First-principles data

| formula | space group | functional | remark | result |
|---|---|---|---|---|
| yttrium tin arsenide (YSnAs2) | P4/mmm | PET-OMAD-S (machine-learned potential) | doubtful: the cell and its end members may not have kept one structure | alloy formation enthalpy from the Fm-3m parent compounds SnAs and YAs 94.46 meV atom⁻¹ |
| CaAgAu2 intermetallic | Cmcm | r²SCAN | - | shortest Au–Au distance 2.89 Å; minimum Ca–Au interatomic distance 2.99 Å; minimum Ag–Au interatomic distance 3.01 Å |
| calcium lead selenide (CaPbSe2) | R-3m | GGA-PBEsol | - | lowest zone-center optical phonon frequency (negative if imaginary) 64.89 cm^-1 |
| magnesium lead hydride (Mg3PbH2) | Cmcm | r²SCAN | - | formation energy per atom -0.16 eV/atom |
| C1 N1 Ru1 Ti3 | Imm2 | HISS | - | calculated bandgap 0.00 eV |
| K4 Sb1 Se8 Y3 | R-3m | r2SCAN+rVV10 | - | energy above the convex hull 5 meV atom⁻¹; cohesion energy 4.31 eV/atom; density ρ 4.27 g/cm³; E_form (SOC) -1.740 eV/atom |
| Mg2ZrIr intermetallic | F-43m | r²SCAN | metallic, and in good metals electrons carry most of the heat | K/μ 3.03; longitudinal wave velocity 4.65 km/s; transverse wave speed cT 2.23 km/s; vm 2.51 km/s; ΘD 286 K; minimum lattice thermal conductivity 0.74 W m⁻¹ K⁻¹ |
| Ag4NiAu intermetallic | P4/mmm | HSE | - | lowest zone-center optical phonon frequency (negative if imaginary) 51.57 cm^-1 |